First-principles data

With r2SCAN+U, we obtain for CoRuO₄ (space group P2₁/c) a second-order elastic constant C44 of 147 GPa, a second-order elastic constant C55 of 94.9 GPa, a second-order elastic constant C66 of 157 GPa, a second-order elastic constant C15 of 40.2 GPa, a second-order elastic constant C25 of -22.2 GPa and a second-order elastic constant C35 of 4.4 GPa.
With r2SCAN meta-GGA, we obtain for ZnGeAsP (space group I2₁2₁2₁) a second-order elastic constant C11 of 121 GPa, a second-order elastic constant C12 of 53.7 GPa, a second-order elastic constant C13 of 54.9 GPa, a second-order elastic constant C22 of 123 GPa, a second-order elastic constant C23 of 54.8 GPa and a second-order elastic constant C33 of 122 GPa.
Calculations on La₂Pd₄Al₃Sn (space group P-4m2) with r2SCAN meta-GGA yield a second-order elastic constant C11 of 160 GPa, a second-order elastic constant C12 of 53.2 GPa, a second-order elastic constant C13 of 94.9 GPa, a second-order elastic constant C33 of 132 GPa, a second-order elastic constant C44 of 20.8 GPa and a second-order elastic constant C66 of 16.0 GPa.
Calculations on Mg2Rh2Zn (space group P4/mbm) with r2SCAN meta-GGA yield a second-order elastic constant C11 of 179 GPa, a second-order elastic constant C12 of 114 GPa, a second-order elastic constant C13 of 83.1 GPa, a second-order elastic constant C33 of 113 GPa, a second-order elastic constant C44 of 51.7 GPa and a second-order elastic constant C66 of 63.6 GPa.
With r2SCAN+rVV10, we obtain for platinum disulphide (space group R-3m) (remark: elastically unstable) a second-order elastic constant C11 of 157 GPa, a second-order elastic constant C12 of 46.1 GPa, a second-order elastic constant C13 of 8.3 GPa, a second-order elastic constant C33 of 24.1 GPa, a second-order elastic constant C44 of -5.2 GPa and a second-order elastic constant C14 of 1.1 GPa.
With r2SCAN+rVV10 and r2SCAN, we obtain for silver tetrathiotungstate (space group P-42m) a second-order elastic constant C11 of 73.3 GPa, a second-order elastic constant C12 of 8.5 GPa, a second-order elastic constant C13 of 5.4 GPa, a second-order elastic constant C33 of 24.0 GPa, a second-order elastic constant C44 of 4.6 GPa and a second-order elastic constant C66 of 5.8 GPa.
With r2SCAN meta-GGA, we obtain for CuAl2Se3S (space group P1) a second-order elastic constant C24 of 1.7 GPa, a second-order elastic constant C25 of 0.7 GPa, a second-order elastic constant C26 of -1.6 GPa, a second-order elastic constant C34 of 1.6 GPa, a second-order elastic constant C35 of 1.9 GPa and a second-order elastic constant C36 of -0.8 GPa.
With r2SCAN meta-GGA, we obtain for Ac2O3 (space group P-3m1) a second-order elastic constant C11 of 190 GPa, a second-order elastic constant C12 of 113 GPa, a second-order elastic constant C13 of 73.7 GPa, a second-order elastic constant C33 of 118 GPa, a second-order elastic constant C44 of 56.5 GPa and a second-order elastic constant C14 of 25.0 GPa.
Calculations on NpAsSe (space group P2₁/m) with r2SCAN meta-GGA yield a second-order elastic constant C46 of -0.1 GPa.
Calculations on SrRh₆Sn₆ (space group Immm) with r2SCAN meta-GGA yield a second-order elastic constant C44 of 61.7 GPa, a second-order elastic constant C55 of 80.0 GPa and a second-order elastic constant C66 of 59.2 GPa.
With r2SCAN meta-GGA, we obtain for CaScPd₂Ga₂ (space group P-3m1) a second-order elastic constant C11 of 152 GPa, a second-order elastic constant C12 of 88.9 GPa, a second-order elastic constant C13 of 46.8 GPa, a second-order elastic constant C33 of 81.6 GPa, a second-order elastic constant C44 of 23.6 GPa and a second-order elastic constant C14 of 0.3 GPa.
Calculations on SrAlBi (space group Pnma) with r2SCAN+rVV10 yield a second-order elastic constant C11 of 48.3 GPa, a second-order elastic constant C12 of 22.7 GPa, a second-order elastic constant C13 of 28.1 GPa, a second-order elastic constant C22 of 69.8 GPa, a second-order elastic constant C23 of 29.7 GPa and a second-order elastic constant C33 of 60.2 GPa.
Calculations on KCr₅Te₈ (space group C2/m) with r2SCAN+rVV10 yield a second-order elastic constant C44 of 23.0 GPa, a second-order elastic constant C55 of 21.6 GPa, a second-order elastic constant C66 of 21.7 GPa, a second-order elastic constant C15 of 4.7 GPa, a second-order elastic constant C25 of 3.5 GPa and a second-order elastic constant C35 of 6.3 GPa.
Calculations on LiInF4 (space group Pbcn) with r2SCAN meta-GGA yield a second-order elastic constant C11 of 125 GPa, a second-order elastic constant C12 of 56.0 GPa, a second-order elastic constant C13 of 63.3 GPa, a second-order elastic constant C22 of 104 GPa, a second-order elastic constant C23 of 40.8 GPa and a second-order elastic constant C33 of 121 GPa.
With r2SCAN meta-GGA, we obtain for Ca₂Cu₃GaGe₄ (space group P-4m2) a second-order elastic constant C11 of 132 GPa, a second-order elastic constant C12 of 56.3 GPa, a second-order elastic constant C13 of 54.9 GPa, a second-order elastic constant C33 of 165 GPa, a second-order elastic constant C44 of 42.3 GPa and a second-order elastic constant C66 of 41.1 GPa.
With r2SCAN+U, we obtain for CuMn₂(PO₄)₂ (space group P-1) a second-order elastic constant C45 of -4.0 GPa, a second-order elastic constant C46 of 2.2 GPa and a second-order elastic constant C56 of -5.9 GPa.
Calculations on Y₄GeBiTe₂ (space group P2/m) with r2SCAN+rVV10 yield a second-order elastic constant C44 of 55.8 GPa, a second-order elastic constant C55 of 51.8 GPa, a second-order elastic constant C66 of 41.7 GPa, a second-order elastic constant C15 of -15.9 GPa, a second-order elastic constant C25 of 17.7 GPa and a second-order elastic constant C35 of -0.3 GPa.
With r2SCAN meta-GGA, we obtain for Ca₂GeP₂ (space group P2₁/c) a second-order elastic constant C46 of -7.1 GPa.
With r2SCAN meta-GGA, we obtain for SrSb₂B₄O₁₂ (space group C2/c) a second-order elastic constant C46 of 33.3 GPa.
Calculations on nickel(II) formate dihydrate (space group P2₁/c) with r2SCAN+U+rVV10 yield a second-order elastic constant C46 of -3.2 GPa.
Calculations on Sn₅O₂(PO₄)₂ (space group P-1) with r2SCAN meta-GGA yield a second-order elastic constant C44 of 8.8 GPa, a second-order elastic constant C55 of 6.7 GPa, a second-order elastic constant C66 of 15.3 GPa, a second-order elastic constant C14 of 4.1 GPa, a second-order elastic constant C15 of 1.6 GPa and a second-order elastic constant C16 of 1.6 GPa.
With r2SCAN meta-GGA, we obtain for BaSF (space group C2/m) a second-order elastic constant C11 of 80.1 GPa, a second-order elastic constant C12 of 32.8 GPa, a second-order elastic constant C13 of 36.6 GPa, a second-order elastic constant C22 of 87.2 GPa, a second-order elastic constant C23 of 32.9 GPa and a second-order elastic constant C33 of 62.4 GPa.
With r2SCAN meta-GGA, we obtain for Na₂LiGaAs₂ (space group Cmce) a second-order elastic constant C44 of 24.1 GPa, a second-order elastic constant C55 of 40.3 GPa and a second-order elastic constant C66 of 20.8 GPa.
Calculations on AgFeO2 (space group C2/c) with r2SCAN+U yield a second-order elastic constant C46 of -10.4 GPa.